With r²SCAN, we obtain for CaSn2O2(PO4)2 (Fddd) an electrons per atom (filled shells, O 2p) of 5.1 and a band centre from the valence band top (filled shells, O 2p) of -3.12 eV.